Computed values

PtIr2Cu3 (P-6m2), biaxial ε_∥ = +1.5%, (0001) plane by r²SCAN-L => density of states within about 0.2 eV of the Fermi level 1.206 states/eV per atom, energy relative to the unstrained cell 7.513 meV/atom, mean in-plane stress, positive in tension 5.884 GPa
Sc4IrCoFe2 (R-3m) by DFT-PBEsol => density of states within about 0.2 eV of the Fermi level 1.112 states/eV per atom
HfPd4Zn5 (P4/mmm), (1 1 0) surface, slab thickness = 6.5 Å by DFT-HSE06 (remark: doubtful) => density of states within about 0.2 eV of the Fermi level 0.306 states/eV per atom
RhNi4 (I4/mmm) by DFT-PBEsol => density of states within about 0.2 eV of the Fermi level 1.633 states/eV per atom, spin polarisation near the Fermi level -53.01 %, largest spin moment on one atom 0.665 μB, orbital moment of the most magnetic element 0.051 μB
YZn2Al (R-3m) by HSEsol => density of states within about 0.2 eV of the Fermi level 0.409 states/eV per atom, mean Fermi velocity 7.730 10⁵ m/s
CuPbBi (F-43m) by optB88-vdW => density of states within about 0.2 eV of the Fermi level 0.350 states/eV per atom, mean Fermi velocity 5.690 10⁵ m/s
IrNi5 (P-62m) by rMS-RPBEl => density of states within about 0.2 eV of the Fermi level 1.290 states/eV per atom, spin polarisation near the Fermi level -54.31 %, largest spin moment on one atom 0.797 μB
Ti2AlAg (P4/mmm) by DFT-PBEsol => density of states within about 0.2 eV of the Fermi level 1.194 states/eV per atom, mean Fermi velocity 3.021 10⁵ m/s, shear modulus (Hill average) 31.53 GPa, Young's modulus (Hill average) 87.25 GPa, elastic constant C11 149.2 GPa, elastic constant C12 106.5 GPa
Mo2Rh (Fd-3m) by rev-vdW-DF2 => density of states within about 0.2 eV of the Fermi level 0.692 states/eV per atom
Mn2Pd3Au3 (Pmmm) by SOGGA11 => density of states within about 0.2 eV of the Fermi level 0.225 states/eV per atom, spin polarisation near the Fermi level 58.25 %, largest spin moment on one atom 4.074 μB
Nb2Co2In (P4/mbm) by DFT-r2SCAN => density of states within about 0.2 eV of the Fermi level 0.702 states/eV per atom
MoPt4 (I4/mmm) by r²SCAN+SOC => density of states within about 0.2 eV of the Fermi level 0.897 states/eV per atom
PdNiTe4 (P2/m), +2.25% [001]/[010] shear strain by DFT (LDA) => density of states within about 0.2 eV of the Fermi level 0.456 states/eV per atom, energy relative to the unstrained cell 1.697 meV/atom, shear stress 1.062 GPa
L21 ErAg2In by DFT-PBEsol => density of states within about 0.2 eV of the Fermi level 2.219 states/eV per atom, spin polarisation near the Fermi level -80.49 %, largest spin moment on one atom 2.535 μB
Ca6Al2C (C2/m) by HSE12s => density of states within about 0.2 eV of the Fermi level 0.926 states/eV per atom
HfZr2C2 (Immm) by AM05 => density of states within about 0.2 eV of the Fermi level 0.447 states/eV per atom